Calculated properties

r2SCAN + spin-orbit coupling predicts that holes in La$_2$OTe$_2$ (space group Ibam) (remark: The undoped crystal's own electrons and holes change the coefficient by 10 μV/K or more up to 10¹⁸ per cm³ at 600 K and up to 10¹⁹ at 900 K, and the second set's often at heavier doping and lower temperature too. Those values, of which some even have their sign reversed, hang on the gap, and on giving electrons and holes the same relaxation time. r2SCAN usually makes a gap too narrow. HSE06 gives these bands a gap of 0.59 eV) has a highest power factor over relaxation time (300 K) of 3.0 ×10¹⁰ W/(m K² s), a highest power factor over relaxation time (600 K) of 9.2 ×10¹⁰ W/(m K² s) and a highest power factor over relaxation time (900 K) of 17 ×10¹⁰ W/(m K² s).